When C2N3S3 in No. 14 is calculated with r²SCAN+rVV10, the electron effective mass mn* (density of states) is 5.4 mₑ, the conduction band effective density of states Nc at 300 K is 3.1e+20 cm⁻³, the E(next same-spin CB) − E(lowest CB) is 0.00 eV, the mh* is 13 mₑ, the mh* (DOS) is 9.8 mₑ and the NV (300 K) is 7.7e+20 cm⁻³.
We ran r²SCAN+U on BaSrYWO6 in P-1 and found that its barium 5p occupation number per atom is 5.9, its normalized first moment of the occupied Ba 5p projected density of states about the VBM is -12.68 eV, its yttrium 4d occupation number per atom is 1.3, its normalized first moment of the occupied Y 4d projected density of states about the VBM is -4.51 eV, its tungsten 5d occupation number per atom is 3.2 and its normalized first moment of the occupied W 5d projected density of states about the VBM is -5.22 eV.
We ran DFT-r2SCAN on Hf6CrAs2 in P-62m and found that its mean atomic volume is 19.1 Å^3/atom.
We ran DFT-HSE06 on KSm(SO4)2·H2O in No. 14 (remark: 4f levels left out) and found that its calculated band gap is 7.53 eV.
We ran r²SCAN+U on Cr4Co3LaO12 in No. 204 (temperature: 600 K) and found that its lattice contribution to the thermal conductivity is 6.5 W/m-K, its lattice thermal conductivity without isotope scattering is 6.6 W/m-K, its phonon thermal conductivity for a grain size of 100 nm is 4.7 W/m-K, its thermal diffusivity due to phonons is 1.7 mm²/s, its isochoric heat capacity Cv is 3.84 MJ/(m³ K) and its anharmonic linewidth/frequency (heat-capacity-weighted, %) is 2.1.
When Fe2Ni5Zn in I4/mmm is calculated with DFT-r2SCAN, the fractional change in magnetic moment per fractional change in volume is 0.77 and the bulk modulus B is 190 GPa.
When PtSi3 on amorphous HfO2 is calculated with DFT-r2SCAN (remark: a learned potential made the glass), the vacuum work function of the separated metal slab is 4.76 eV and the work of adhesion Wad for rigid separation is 2.30 J m⁻².
We ran DFT-r2SCAN on TiWAs4 in Cm and found that its partial DOS of Ti 3d states at EF per eV and Ti atom is 0.13, its partial DOS of W 5d states at EF per eV and W atom is 0.067, its partial DOS of As 4s states at EF per eV and As atom is 0.002 and its partial DOS of As 4p states at EF per eV and As atom is 0.029.
When amorphous In27.1W6.6Zn2.9O63.4 is calculated with r²SCAN+rVV10 (remark: a learned potential made the glass), the ion-clamped dielectric constant is 4.33 and the relative permittivity εr (static) is 19.0.
When Ga4Au2PdCa in No. 166 is calculated with DFT-r2SCAN, the partial DOS of Ca 3d states at EF per eV and Ca atom is 0.31, the partial DOS of Pd 4d states at EF per eV and Pd atom is 0.18, the partial DOS of Au 5d states at EF per eV and Au atom is 0.10, the partial DOS of Ga 4s states at EF per eV and Ga atom is 0.094 and the partial DOS of Ga 4p states at EF per eV and Ga atom is 0.43.
When Ga8InFr3 in No. 119 is calculated with DFT-r2SCAN, the indium 5s occupation number per atom is 1.1, the normalized first moment of the occupied In 5s projected density of states about the VBM is -5.64 eV, the indium 5p occupation number per atom is 2.2, the normalized first moment of the occupied In 5p projected density of states about the VBM is -2.49 eV, the gallium 4s occupation number per atom is 1.1 and the normalized first moment of the occupied Ga 4s projected density of states about the VBM is -5.91 eV.
We ran DFT-r2SCAN on NiTi6N3 in P21/m and found that its zz component of the Ni electric-field-gradient tensor in its principal axis system is 5.15 ×10²¹ V/m², its nickel electric field gradient (EFG) asymmetry parameter is 0.50, its abs(CQ) for Ni is 20.2 MHz and its highest NQR transition frequency for Ni is 10.5 MHz.
When a missing Ag atom (V(Ag)) in SnAg2Se2S in No. 36 (growth conditions giving the lowest defect formation energy) is calculated with r²SCAN+rVV10 with HSE06 band edges, the formation energy for EF in the middle of the band gap is 0.47 eV.
We ran r²SCAN+rVV10 on Bi2FeW in No. 156 and found that its mean atomic volume is 24.7 Å^3/atom.
We ran r²SCAN with HSE06 band edges on a Li-on-Zn substitution (Li(Zn)) in BaZnP2O7 (barium zinc pyrophosphate) in No. 2 (remark: further charges may be stable) and found that its (0/1-) thermodynamic transition level above the valence band edge is 1.71 eV and its (0/1-) thermodynamic transition level below the conduction band edge is 4.80 eV.
We ran WC on Al2Ga2Lu in No. 139 (+2% equibiaxial strain in (001)) and found that its D(E) averaged from about 0.2 eV below to about 0.2 eV above EF is 0.462 states/eV per atom.